Calculated properties

Task: estimate the DFT-PBE result for a neutral interstitial hydrogen atom (H_{i}) in rhombohedral ordered Ge0.875Si0.125 (R3m) (supercell of 32 atoms).
Answer: maximum displacement of a host atom from its unrelaxed position 0.464 Å

Q: What does DFT-PBEsol give for a neutral interstitial hydrogen atom (H_{i}) in tetragonal ordered W0.25Mo0.75 (P4/mmm) (supercell of 32 atoms)?
A: The maximum displacement of a host atom from its unrelaxed position is 0.087 Å.